Crystal, Symmetry, Functional, Remark, Result
Ni2CdIn, Fm-3m, DFT-r2SCAN, -, unit cell volume 237.6 Å³; number of formula units Z 4
AsFCl2, Cm, r²SCAN+D3(BJ), doubtful: it relaxed to a cell whose proportions differ from the given one's by over 8%, unit cell volume 204.9 Å³; number of atoms in the cell 8